Calculated properties

When Ir$_{5}$Rh$_{2}$Ni$_{2}$ [C2/m] is calculated with DFT-r2SCAN, the states at the Fermi level per eV per atom of its element (Ni 3d) is 1.03, the states at the Fermi level per eV per atom of its element (Rh 4d) is 0.99 and the states at the Fermi level per eV per atom of its element (Ir 5d) is 0.99.

When CeBaCl$_{4}$ [C2/c] is calculated with r²SCAN+U (remark: Two compounds that might be among its lowest competing phases, Ba9Ce6Cl34 (structure by analogy, space group I4/m, with 49 atoms in its primitive cell) and Ba8Ce7Cl34 (structure by analogy, space group I4/m, with 49 atoms in its primitive cell), went uncalculated, so the energy above the hull may be too low), the energy above hull is 16 meV/atom.

When AgMo$_{3}$O$_{14}$P$_{2}$ [P2$_{1}$/m] is calculated with r²SCAN+U, the elastic constant (C46) is -4.1 GPa.

We ran DFT-r2SCAN on Hf3Ni4Sb2As2 [I-42m] and found that its gap slope with pressure is 1.3 meV/GPa, its computed gap slope with log volume is -0.16 eV, its computed least direct gap slope with log volume is -0.10 eV and its hydrostatic bulk modulus is 126 GPa.